Compound, Space group, Method, Unit cell volume (Z = 1) [Å³], Volume per atom [Å³]
Ag1 Li8 O24 Ta7, #1, r2SCAN meta-GGA, 419.6, 10.49